Computed values

When rhombohedral Ru$_{2}$CoPtSi$_{8}$ in R3m is calculated with MACE-MPA-0 (machine-learned potential) (remark: doubtful: it relaxed to a cell whose proportions differ from the given one's by over 8%), the unit cell volume (hexagonal axes, Z = 3) is 537.9 Å³. We ran r2SCAN+U on cubic Mn$_{2}$Am$_{2}$O$_{7}$ in Fd$\bar{3}$m and found that its unit cell volume is 1038 Å³ and its number of atoms in the cell is 88. When tetragonal Rb$_{2}$CaCdAs$_{2}$ in P$\bar{4}$m2 is calculated with r2SCAN+rVV10, the unit cell volume is 185.3 Å³ and the number of formula units Z is 1. We ran LDA on trigonal RuPd in P$\bar{3}$m1 and found that its unit cell volume (4 atoms) is 54.67 Å³. When Au6CsFrSe4 in C2/m is calculated with PBEsol, the unit cell volume (24 atoms) is 719.3 Å³. When Y4OsBr4 in C2/c is calculated with r²SCAN, the unit cell volume (Z = 4) is 1042 Å³. When orthorhombic RuCo$_{3}$NiSi$_{10}$ in Imm2 is calculated with r²SCAN, the unit cell volume is 391.2 Å³ and the number of formula units Z is 2. When monoclinic KRbAuBr$_{3}$I in Pm is calculated with HSE06, the unit cell volume is 274.0 Å³, the number of atoms in the cell is 7 and the volume per atom is 39.14 Å³.